Compound, Space group, System, Method, Remark, Result
In3AlAs4, P-43m, electrons, PBEsol on HSE06 bands, -, highest phonon energy 42 meV
Pb0.257Ge0.743Te, Fm-3m, random mixed crystal, r²SCAN+rVV10, "The cell didn't keep the structure that is given, since the atoms of one kind of site moved 0.17 Å together, so its values are those of a distorted form", volume 29.5 Å³/atom
BeZn3S4, P-43m, -, hybrid DFT (HSE06), -, calculated band gap 4.02 eV
ordered RhGa0.5Al0.5, P4/mmm, -, DFT (r2SCAN), -, unscreened plasma energy of free electrons 5.00 eV; lowest plasmon 19.92 eV; sunlight absorbed by an opaque piece 49 %; daylight through a 10 nm film 33 %; width of hyperbolic range 0.00 eV; mean interband ε2 from 800 to 2500 nm 17
VO(SeO3)·H2O, P-1, -, r²SCAN+U+rVV10 and HSE06, -, strongest infrared line 3474 cm-1; strongest infrared line's intensity 1467 km/mol; total infrared intensity 7089 km/mol; highest polar longitudinal frequency 3692 cm-1
NpSc2BiO8, Cmmm, -, DFT (r2SCAN), -, hole mass (along b) 0.18 m_e; hole mass (along c) 5.4 m_e
AlCu3Sr4, Pmm2, -, DFT (r2SCAN), -, resistivity times mean free path along worst axis 50.8 ×10⁻¹⁶ Ω m²
antifluorite dimagnesium stannide, Fm-3m, -, r²SCAN + spin-orbit coupling, "The undoped crystal's own electrons and holes change the coefficient by 10 μV/K or more up to 10¹⁹ per cm³ at 300 K, up to 10²⁰ at 600 K and up to 10²⁰ at 900 K, and the second set's often at heavier doping and lower temperature too. Those values, of which some even have their sign reversed, hang on the gap, and on giving electrons and holes the same relaxation time. r2SCAN usually makes a gap too narrow. HSE06 gives these bands a gap of 0.03 eV", undoped conductivity over relaxation time (300 K) 0.89 ×10¹⁸ per Ω m s; undoped conductivity over relaxation time (600 K) 3.8 ×10¹⁸ per Ω m s; undoped conductivity over relaxation time (900 K) 8.7 ×10¹⁸ per Ω m s
Ti2MnMgO6, R3, -, hybrid DFT (HSE06), -, calculated band gap 3.67 eV
Rh5VSc2B2, P4/mbm, -, DFT (r2SCAN), -, "electrons per atom (filled shells, Sc 3d) 1.7; band centre from the Fermi level (filled shells, Sc 3d) -2.99 eV; electrons per atom (filled shells, V 3d) 3.7; band centre from the Fermi level (filled shells, V 3d) -2.29 eV; electrons per atom (filled shells, Rh 4d) 8.2; band centre from the Fermi level (filled shells, Rh 4d) -3.50 eV"
HfPd2Ge, Cmcm, -, DFT (r2SCAN), -, nearest neighbours (Pd–Ge) 2.52 Å; nearest neighbours (Hf–Ge) 2.83 Å
double perovskite MnNiNd2O6, -, -, r²SCAN+U, -, "electrons per atom (filled shells, Nd 5d) 1.2; band centre from the valence band top (filled shells, Nd 5d) -3.15 eV; electrons per atom (filled shells, Ni 3d) 8.2; band centre from the valence band top (filled shells, Ni 3d) -2.87 eV; electrons per atom (filled shells, Mn 3d) 4.8; band centre from the valence band top (filled shells, Mn 3d) -4.04 eV"
BiCuOTe, P4/nmm, -1.5% [100] uniaxial strain, v2-sregTM, -, density of states within about 0.2 eV of the Fermi level 0.075 states/eV per atom
CrHf3B7, Cmcm, -, DFT (r2SCAN), -, mean Bader charge (Hf) 1.69 e; mean Bader charge (Cr) 0.84 e; mean Bader charge (B) -0.84 e
perovskite YbFO, -, -, r²SCAN+U, -, "electrons per atom (filled shells, Yb 5d) 1.2; band centre from the valence band top (filled shells, Yb 5d) -3.32 eV; electrons per atom (filled shells, Yb 4f) 13; band centre from the valence band top (filled shells, Yb 4f) -1.60 eV; electrons per atom (filled shells, Fe 3d) 5.7; band centre from the valence band top (filled shells, Fe 3d) -5.47 eV"
Ru2BaSi2, Fddd, -, DFT (r2SCAN), -, mean Bader basin volume (Ba) 25.0 Å³; mean Bader basin volume (Ru) 22.4 Å³; mean Bader basin volume (Si) 15.9 Å³